DFT results

Ta_In in cubic indium oxide (Wyckoff position 24d at (0.28, 0, 0.25)) was studied in HSE06 (remark: further charges may be stable), where its (2+/+) double donor level above the valence band equals 2.50 eV, its (2+/+) double donor level below the conduction band equals 0.10 eV, its (+/0) donor level above the valence band equals 2.57 eV and its (+/0) donor level below the conduction band equals 0.03 eV.
Within r2SCAN, the (Al_C + Va_C) complex in carbon (C) (Fd-3m) is found to have a (+/0) donor level above the valence band of 0.31 eV, a (0/−) acceptor level above the valence band of 1.00 eV and a (−/2−) double acceptor level above the valence band of 2.41 eV.
Within r2SCAN+rVV10 with HSE06 band edges, Se_Hg in Mg2HgSe3 (Cc) (remark: further charges may be stable) is found to have a (2+/+) double donor level above the valence band of 0.37 eV, a (2+/+) double donor level below the conduction band of 1.83 eV, a (+/0) donor level above the valence band of 0.67 eV, a (+/0) donor level below the conduction band of 1.53 eV, a (0/2−) transition level above the valence band of 1.79 eV and a (0/2−) transition level below the conduction band of 0.41 eV.
Al_Ge in CaIrO3-type magnesium metagermanate was studied in HSE06 (remark: further charges may be stable), where its (+/0) donor level above the valence band equals 0.29 eV, its (+/0) donor level below the conduction band equals 4.44 eV, its (0/−) acceptor level above the valence band equals 0.89 eV and its (0/−) acceptor level below the conduction band equals 3.84 eV.
Va_As in Ge2As2Se5 (P-3m1) was studied in r2SCAN+rVV10 with HSE06 band edges (remark: By its imaginary polar vibration the perfect crystal would distort at 0 K, and these numbers are for the undistorted form; Its formation energy is below zero at every Fermi level, so either the crystal takes up this defect in bulk, or a competing phase that would limit it isn't listed), where its (0/−) acceptor level above the valence band equals 0.00 eV, its (0/−) acceptor level below the conduction band equals 0.74 eV, its (−/2−) double acceptor level above the valence band equals 0.00 eV, its (−/2−) double acceptor level below the conduction band equals 0.74 eV, its (2−/3−) triple acceptor level above the valence band equals 0.01 eV and its (2−/3−) triple acceptor level below the conduction band equals 0.73 eV.
Within r2SCAN+rVV10 with HSE06 band edges, Ga_Ge in α-germanium monosulfide is found to have a (+/0) donor level above the valence band of 0.34 eV, a (+/0) donor level below the conduction band of 1.35 eV, a (0/−) acceptor level above the valence band of 0.64 eV and a (0/−) acceptor level below the conduction band of 1.05 eV.
Within r2SCAN with HSE06 band edges, Hf_Lu in Lu(SeO3)F (P2_1/m) is found to have a (+/0) donor level above the valence band of 3.62 eV, a (+/0) donor level below the conduction band of 1.79 eV, a (0/−) acceptor level above the valence band of 3.74 eV and a (0/−) acceptor level below the conduction band of 1.67 eV.
Within r2SCAN with HSE06 band edges, F_O in MgSn2O5 (Cmcm) (site (0, 0.05, 0.12), multiplicity 8, Wyckoff letter f) is found to have a (+/0) donor level above the valence band of 3.55 eV and a (+/0) donor level below the conduction band of 0.05 eV.